| crystal | space group | theory | result |
|---|---|---|---|
| HfIrCuAl | Imm2 | r2SCAN+rVV10 | unit cell volume 121.2 Å³; number of formula units Z 2 |
| Sc3AsS2 | Immm | r²SCAN | unit cell volume (Z = 2) 223.8 Å³ |
| Na4SrPd | Cmcm | r²SCAN | unit cell volume 823.2 Å³; number of atoms in the cell 24 |
| PdCl2 | C2/m | optB86b-vdW | unit cell volume (6 atoms) 138.0 Å³ |
| Ta3Nb2C5 | C2/m | PBEsol | unit cell volume 219.4 Å³; number of atoms in the cell 20 |
| BaAu2SiS2Se2 | P2_12_12 | r²SCAN | unit cell volume (Z = 2) 420.0 Å³; volume per atom 26.25 Å³ |
| Sr3MgZnAs2Se2 | R3m | r2SCAN+rVV10 | unit cell volume (hexagonal axes, 27 atoms) 713.6 Å³; volume per atom 26.43 Å³ |
| Al4Zr3C6 | R-3m | r²SCAN | unit cell volume (hexagonal axes) 475.2 Å³; number of formula units Z 3 |